Calculated properties

Q: What does PBEsol+DMFT give for trigonal Mn6CN2 (space group No. 162)?
A: The coefficient of the T-linear term in the electronic heat capacity is 135.18 mJ/(mol K²).

Task: estimate the PBEsol+DMFT result for the (100) surface of NbMoO4 (space group I-4m2) (6.0 Å film).
Answer: coefficient of the T-linear term in the electronic heat capacity 16.026 mJ/(mol K²)

Task: estimate the PBEsol+DMFT result for Sr2Ca2Ru4Si3Ge (space group I4mm).
Answer: coefficient of the T-linear term in the electronic heat capacity 11.58 mJ/(mol K²)

Q: What does PBEsol+DMFT give for trigonal Pt-Ir-Co compound Pt3Ir2Co5 (space group No. 156)?
A: The coefficient of the T-linear term in the electronic heat capacity is 134.3 mJ/(mol K²).